{"compound": "stannite-type Cu2ZnGeTe4", "method": "HSE06+SOC", "intrinsic carrier concentration ni at room temperature [cm⁻³]": 1.1e+17, "intrinsic carrier concentration ni at T = 600 K [cm⁻³]": 2.6e+18, "intrinsic carrier concentration ni at T = 900 K [cm⁻³]": 1e+19}
{"compound": "SrSb2", "space_group": "P21/m", "method": "r²SCAN+SOC", "remark": "The undoped crystal's own electrons and holes change the coefficient by 10 μV/K or more up to 10¹⁹ per cm³ at 300 K, up to 10²⁰ at 600 K and up to 10²⁰ at 900 K, and the second set's often at heavier doping and lower temperature too. Those values, of which some even have their sign reversed, hang on the gap, and on giving electrons and holes the same relaxation time. r2SCAN usually makes a gap too narrow. HSE06 gives these bands a gap of 0.07 eV", "intrinsic carrier concentration ni at room temperature [cm⁻³]": 5.4e+18, "intrinsic carrier concentration ni at T = 600 K [cm⁻³]": 3.9e+19, "intrinsic carrier concentration ni at T = 900 K [cm⁻³]": 1.1e+20}
{"compound": "Zr3TiS8", "space_group": "R-3m", "method": "HSE06+SOC", "intrinsic carrier concentration ni at T = 900 K [cm⁻³]": 6.8e+16}
{"compound": "CaBi2PdO6", "space_group": "R3", "method": "r²SCAN+SOC", "remark": "The undoped crystal's own electrons and holes change the coefficient by 10 μV/K or more up to 10¹⁸ per cm³ at 900 K, and the second set's often at heavier doping and lower temperature too. Those values hang on the gap, and on giving electrons and holes the same relaxation time. r2SCAN usually makes a gap too narrow. HSE06 gives these bands a gap of 2.23 eV", "intrinsic carrier concentration ni at T = 600 K [cm⁻³]": 1.1e+15, "intrinsic carrier concentration ni at T = 900 K [cm⁻³]": 1.8e+17}
{"compound": "SnNS", "space_group": "P21/c", "method": "HSE06+SOC", "intrinsic carrier concentration ni at T = 900 K [cm⁻³]": 9.3e+14}
{"compound": "Ga2GeTe", "space_group": "I-42d", "method": "r²SCAN+SOC", "remark": "The undoped crystal's own electrons and holes change the coefficient by 10 μV/K or more up to 10¹⁸ per cm³ at 900 K, and the second set's often at heavier doping and lower temperature too. Those values hang on the gap, and on giving electrons and holes the same relaxation time. r2SCAN usually makes a gap too narrow. HSE06 gives these bands a gap of 1.00 eV", "intrinsic carrier concentration ni at T = 600 K [cm⁻³]": 1.7e+16, "intrinsic carrier concentration ni at T = 900 K [cm⁻³]": 4.2e+17}
{"compound": "Bi3SbSe6", "space_group": "P21/m", "method": "r²SCAN+SOC", "remark": "The undoped crystal's own electrons and holes change the coefficient by 10 μV/K or more up to 10¹⁸ per cm³ at 600 K and up to 10¹⁹ at 900 K, and the second set's often at heavier doping and lower temperature too. Those values, of which some even have their sign reversed, hang on the gap, and on giving electrons and holes the same relaxation time. r2SCAN usually makes a gap too narrow. HSE06 gives these bands a gap of 0.86 eV", "intrinsic carrier concentration ni at T = 600 K [cm⁻³]": 2.2e+17, "intrinsic carrier concentration ni at T = 900 K [cm⁻³]": 3.9e+18}
{"compound": "Cu2MgSnSe4", "space_group": "P-42m", "method": "HSE06+SOC", "intrinsic carrier concentration ni at room temperature [cm⁻³]": 3.4e+15, "intrinsic carrier concentration ni at T = 600 K [cm⁻³]": 5.2e+17, "intrinsic carrier concentration ni at T = 900 K [cm⁻³]": 3.9e+18}
{"compound": "rhombohedral silver antimony telluride", "method": "HSE06+SOC", "intrinsic carrier concentration ni at room temperature [cm⁻³]": 1.7e+20, "intrinsic carrier concentration ni at T = 600 K [cm⁻³]": 2.3e+20, "intrinsic carrier concentration ni at T = 900 K [cm⁻³]": 3.1e+20}
{"compound": "Cu4Mo5O17", "space_group": "P-1", "method": "r²SCAN+SOC", "remark": "The undoped crystal's own electrons and holes change the coefficient by 10 μV/K or more up to 10¹⁸ per cm³ at 600 K and up to 10²⁰ at 900 K, and the second set's often at heavier doping and lower temperature too. Those values, of which some even have their sign reversed, hang on the gap, and on giving electrons and holes the same relaxation time. r2SCAN usually makes a gap too narrow. HSE06 gives these bands a gap of 1.66 eV; The holes are so heavy that they may hop rather than move in bands, which the calculation assumes", "intrinsic carrier concentration ni at T = 600 K [cm⁻³]": 2.8e+17, "intrinsic carrier concentration ni at T = 900 K [cm⁻³]": 8.9e+18}